Simulation summary

[r2SCAN meta-GGA] Fe4Pd15Sn [P4/mmm, No. 123]: D(EF) = 0.41 per eV per atom
[r2SCAN meta-GGA] Ca4CoSn8 [Pmm2]: intensity reflection coefficient at 450 nm = 53 %, intensity reflection coefficient at 550 nm = 59 %, intensity reflection coefficient at 633 nm = 64 %, intensity reflection coefficient at 650 nm = 66 %
[HSE06 hybrid DFT] CdMg5S5Se [P3m1, No. 156]: calculated VBM–CBM gap = 3.34 eV
[r2SCAN meta-GGA] zinc-blende indium phosphide, (Cd_{In} + C_{P}) complex (remark: C_P–Cd_In can rearrange into a lower defect): lowest total energy found for defects 4.9 Å apart minus that of the nearest pair in the -2 charge state = -0.24 eV
[r²SCAN+rVV10 with HSE06 band edges] BiInSe3 [R3m, No. 160], point defect V_{Se}, 3a site at (0, 0, 0.82) (remark: further charges may be stable): charge-state transition level (2+/0) referenced to the VBM = 0.86 eV, charge-state transition level (2+/0) under the CBM = 0.36 eV
[r2SCAN meta-GGA] CaFeOSe [Cmc21]: mass-specific isochoric heat capacity at 298 K = 0.461 J g⁻¹ K⁻¹
[r²SCAN+U] Fe7(HPO4)4(PO4)2 [P-1, No. 2]: magnetisation μ0M = 0.11 T
[r²SCAN+rVV10] Rb2Ag2SnTe4 [Fmm2]: energy above the hull (EAH) = 0.0 meV/atom, E_coh per atom = 2.99 eV/atom, density = 5.64 g/cm3, formation enthalpy with spin-orbit coupling = -0.604 eV/atom
[HSE06 hybrid DFT] Mg3PdAu5Zn3 [Imm2, No. 44], +0.5% [100] uniaxial strain: mean density of states in a window of roughly ±0.4 eV centred on EF = 0.226 states/eV per atom, total energy per atom referenced to zero strain = 0.210 meV/atom, uniaxial stress (tension positive) = 0.490 GPa
[r2SCAN meta-GGA] Zr3Ni7P4 [C2/m]: σ_abs/V for a small spherical nanoparticle in water at λ = 400–700 nm = 13 μm²/μm³, σ_abs/V for a small spherical nanoparticle in water at λ = 700–1350 nm = 4.6 μm²/μm³
[r2SCAN meta-GGA] Ca6Mg5Ga [Immm, No. 71]: free-carrier plasma energy without interband screening = 4.31 eV, minimum unscreened plasma energy over polarizations = 4.09 eV, lowest plasmon energy = 10.10 eV, Q_LSP (−ε′/ε″) at 633 nm = 0.60, solar absorptance of an opaque sample = 32 %, daylight transmission at 10 nm thickness = 38 %
[r²SCAN+rVV10] interface between Ir(001) and ZrSiO4(101): interfacial distance = 2.08 Å
[HSE06+SOC] BaNiC2 [Amm2, No. 38], n-type carriers: Seebeck coefficient at 900 K and a carrier concentration of 1e+18 cm⁻³ = -101 μV/K, Seebeck coefficient at 900 K and a carrier concentration of 1e+19 cm⁻³ = -503 μV/K, Seebeck coefficient at 900 K and a carrier concentration of 1e+20 cm⁻³ = -379 μV/K, Seebeck coefficient at 900 K and a carrier concentration of 1e+21 cm⁻³ = -188 μV/K
[r²SCAN+rVV10] CsLi2TeCl [I4mm, No. 107]: nearest-neighbour bond length d(Li–Cl) = 2.60 Å, nearest-neighbour bond length d(Li–Te) = 2.67 Å, nearest-neighbour bond length d(Cs–Te) = 3.84 Å
[a hydrogen-like model (on r²SCAN+rVV10's band mass)] ordered InSb0.75As0.25 [P-43m, No. 215], point defect Ge_{Sb} (remark: a hydrogen-like estimate): acceptor energy level EA measured from the top of the valence band = 0.02 eV, deepest defect energy level (above the VBM or below the CBM, whichever is closer) = 0.02 eV
[r2SCAN meta-GGA] Ir5Sn7 [I4mm, No. 107]: highest lattice vibrational frequency = 228 cm^-1, mean vibrational frequency = 131 cm^-1, Debye temp. (from avg. phonon frequency) = 251 K, largest phonon DOS gap = 0 cm^-1, energy of zero-point lattice vibrations = 24.4 meV/atom, mass-specific isochoric heat capacity at 298 K = 0.161 J g⁻¹ K⁻¹